Simulation summary

CsMnP2S7 in C2 | r²SCAN+rVV10 | magnetic moment: 4.00 μB per formula unit
Sc<sub>2</sub>GaN<sub>3</sub> in Cmc2<sub>1</sub> | r²SCAN | magnetic moment: 0.00 μB per formula unit
CsCuO in Cmcm | r²SCAN | magnetic moment: 0.00 μB per formula unit
K2MgI4 in Cmmm | r²SCAN+rVV10 | magnetic moment: 0.00 μB per formula unit
PdGa<sub>2</sub>O<sub>3</sub> in Cm | r²SCAN (remark: the magnetic order is undecided) | magnetic moment: 0.14 μB per formula unit
ScSbCo<sub>2</sub>O<sub>6</sub> in R3 | r²SCAN | magnetic moment: 0.00 μB per formula unit
PdHg<sub>2</sub> in P-3m1 | r²SCAN | magnetic moment: 0.00 μB per formula unit
HgGeTeO<sub>6</sub> in P312 | r²SCAN+rVV10 | magnetic moment: 0.00 μB per formula unit
BaO2 in Pa-3 | r²SCAN+rVV10 | magnetic moment: 0.00 μB per formula unit
K<sub>2</sub>OsBr<sub>6</sub> (potassium hexabromoosmate(IV)) in C2/m | GGA-PBEsol (remark: other calculations of this phase find no net moment) | magnetic moment: 2.00 μB per formula unit
Ac<sub>2</sub>Hg<sub>2</sub>InGa<sub>5</sub> in P-4m2 | r²SCAN | magnetic moment: 0.00 μB per formula unit
Fe3Ni in Fm-3m | r²SCAN | magnetic moment: 9.39 μB per formula unit
ilmenite-type CoMnO<sub>3</sub> | AM05+SOC | magnetic moment: 0.00 μB per formula unit
HfVF<sub>6</sub> in Fm-3m | r²SCAN (remark: the magnetic order is undecided) | magnetic moment: 3.00 μB per formula unit
Na<sub>4</sub>RuO<sub>5</sub> in C2 | r²SCAN | magnetic moment: 0.00 μB per formula unit
Y<sub>3</sub>As<sub>2</sub>Te in Immm | r²SCAN | magnetic moment: 0.00 μB per formula unit